DFT results

Within r²SCAN, CaRuO4 [Pbcn] (at 600 K) is found to have a lattice thermal conductivity of 1.5 W/(m K), an isotopically pure lattice thermal conductivity of 1.5 W/(m K), a lattice thermal conductivity in 100 nm grains of 1.5 W/(m K), a lattice thermal diffusivity of 0.53 mm²/s, an isochoric heat capacity of 2.91 MJ/(m³ K) and a heat capacity weighted anharmonic linewidth percent of frequency of 7.6.